DFT results

Nb$_2$CN [P$\bar{3}$m1] (under biaxial strain of +1.5% in the (10$\bar{1}$0) plane, other dimensions fixed) was studied in DFT-r2SCAN, where its density of states within about 0.4 eV of the Fermi energy equals 0.388 states/eV per atom, its energy difference ΔE with respect to the unstrained lattice equals 11.03 meV atom⁻¹ and its average in-plane stress (tensile positive) equals 10.70 GPa.
Within r2SCAN+U, CoMnV4O12 [P1] is found to have a B/G ratio of 1.94, a longitudinal sound velocity of 5.37 km s⁻¹, a v$_t$ of 2.97 km s⁻¹, a v$_m$ of 3.31 km s⁻¹, a T$_{Debye}$ of 412 K and a minimum lattice thermal conductivity κ$_{min}$ of 1.1 W m⁻¹ K⁻¹.
Within DFT-r2SCAN, Co$_3$Ag$_4$Cu intermetallic [P2/m] is found to have an a of 4.845 Å, a lattice constant b of 2.682 Å, a lattice parameter c of 8.937 Å, a mass per unit volume of 9.623 g cm⁻³, an avg. NN distance r$_{NN}$ of 2.617 Å and a β (conventional cell) of 93.28 °.
Within PET-OMat-S (machine-learned potential), Mg2Pd2Al [Immm] is found to have a lowest zone-center optical phonon frequency (negative if imaginary) of 58.09 cm⁻¹.
Ti$_6$NiCu intermetallic [I4/mmm] was studied in r2SCAN+SOC, where its orbital moment of Ni for a-axis magnetisation equals 0.030 Bohr magnetons.
Within r2SCAN+rVV10, NaLiBa2Br6 [P21/c] is found to have an E$_f$ of -2.2 eV/atom.
Within r2SCAN+U, NiPd2F6 [P42/mnm] is found to have a largest altermagnetic splitting between spin-up and spin-down bands of 0.22 eV, a mean altermagnetic band splitting of 0.038 eV and an energy by which the lowest altermagnetic ordering is favored over its best non-AM competitor of 6.6 meV per magnetic atom.
Within DFT-r2SCAN, ruthenium silver arsenide (RuAgAs) [P4/nmm] is found to have an E$_f$ of -0.1 eV/atom.
Ge$_3$TeSe$_2$ [Cmc2$_1$] was studied in r2SCAN+rVV10, where its energy cost of exfoliation per unit area (ΔE$_{exf}$) equals 12.1 meV Å⁻², its exfoliation energy equals 67 meV atom⁻¹ and its E$_{exf}$ (lower-energy stacking) equals 23.0 meV Å⁻².
Within rVV10, C$_{14}$H$_{14}$N$_4$O$_6$ [P$\bar{1}$] (remark: doubtful: the cell isn't fully relaxed) is found to have a computed E$_g$ of 1.8 eV.
Within DFT-r2SCAN, nickel hafnium sulfide (NiHf$_2$S$_4$) [Cm] is found to have a net magnetic moment μ of 0.0 μ_B/atom.
Ca$_2$ZnO$_2$Br$_2$ [I4/mmm] was studied in r2SCAN+rVV10, where its E$_f$ equals -2.4 eV/atom.
SrPdZn$_2$ intermetallic [R$\bar{3}$m] was studied in DFT-r2SCAN, where its average QTAIM charge of Sr equals 1.38 e, its average QTAIM charge of Pd equals -1.08 e and its average QTAIM charge of Zn equals -0.15 e.
Within DFT-PBEsol, the (10$\bar{1}$0) face of Zr$_6$SiSb$_2$ [P$\bar{6}$2m] (6.5 Å thick) is found to have an electron work function of 3.7 eV.
P on Si's site in Ag4SiO4 [P42/n] (in equilibrium with the phases into which the crystal would decompose) was studied in r2SCAN with HSE06 band edges (remark: further charges may be stable), where its midgap formation energy equals 0.55 eV.
Within DFT-r2SCAN, thallium rhodium oxide (Tl$_3$RhO$_6$) [R$\bar{3}$] is found to have a principal EFG component V$_{zz}$ at the Tl site of -14.7 ×10²¹ V/m² and a thallium electric field gradient (EFG) asymmetry parameter of 0.54.
Within r2SCAN+SOC, AcMgReO6 [P312] is found to have a spin splitting ΔE$_{VB}$ of 170 meV, a spin-orbit-induced spin splitting in the conduction band of 4 meV and a spin-splitting coefficient α for conduction electrons of 0.10 eV Å.
Within DFT-PBEsol, yttrium titanium nitride (Y$_5$Ti$_3$N$_8$) [R$\bar{3}$m] (ordered, space group C2/m, 50% unlike pairs) is found to have an E$_f$ of -1.8 eV/atom.
Within DFT-r2SCAN, MnPtPaO6 [C2/c] (at 300 K) is found to have a cutoff frequency for 50% of the phonon heat transport in 100 nm grains of 74 cm⁻¹ and a cutoff frequency for 90% of the phonon heat transport in 100 nm grains of 286 cm⁻¹.
the P6$_3$/mmc Zr$_3$Al$_3$C$_5$(0001)/Pnma tin monosulfide (100) interface was studied in r2SCAN+rVV10 (remark: this method failed a lab check: work of separation), where its work of separation (WoS) equals 1.21 J/m2.
YRhGa intermetallic [Pnma] was studied in DFT-r2SCAN, where its C11 equals 158 GPa, its C12 equals 89.0 GPa, its C13 equals 80.4 GPa, its C22 equals 157 GPa, its C23 equals 118 GPa and its C33 equals 178 GPa.
1T-ZrTe$_2$ [P$\bar{3}$m1] was studied in HSE06+SOC, where its S$_{undoped}$(300 K) with DOS scattering equals 13 uV/K, its S$_{undoped}$(600 K) with DOS scattering equals 32 uV/K and its S$_{undoped}$(900 K) with DOS scattering equals 40 uV/K.
Within r2SCAN+rVV10, NaAg2ICl8 [P2/m] is found to have a magnitude of the Ag spin magnetic moment with spin-orbit coupling of 0.36 Bohr magnetons.
Within DFT-r2SCAN, Er2CuB4O10 [No. 14] is found to have an electron effective mass for density of states calculations of 10 m₀, a conduction band effective density of states N$_c$ at 300 K of 8.2e+20 per cm³, an energy of the next same-spin conduction band above the lowest conduction band of 0.00 eV, an energy distance to the bottom of the conduction band of opposite spin of 3.62 eV, a hole mass of 37 m₀ and a m$_{dh}$* of 13 m₀.